Simulation summary

Compound & Symmetry & Functional & Result \\
\hline
InTl$_2$ & I4/mmm & vdW-DF-cx & cell volume V 166.7 Å³; number of atoms in the cell 6 \\
Sr$_3$In$_2$Sn$_4$ & C2/m & DFT (r2SCAN) & cell volume (Z = 2) 572.8 Å³ \\
Ba$_3$Rh$_4$ & Immm & DFT (r2SCAN) & unit cell volume 392.6 Å³; number of formula units Z 2 \\
PdLi$_8$ & I4/mmm & MACE-MPA-0 (machine-learned potential) & cell volume V 312.4 Å³; number of formula units Z 2 \\
MgY3O & Pm-3m & DFT (LDA) & cell volume V (Z = 1) 104.9 Å³ \\
LuVO$_3$ perovskite & - & r2SCAN+U & unit cell volume (Z = 4) 219.0 Å³; volume per atom 10.95 Å³ \\
orthorhombic MgSiN$_2$ & - & DFT (PBEsol) & cell volume (Z = 4) 170.5 Å³ \\
δ-AuSn & P6$_3$/mmc & PET-OMat-S (machine-learned potential) & conventional cell volume 95.45 Å³; number of atoms in the cell 4 \\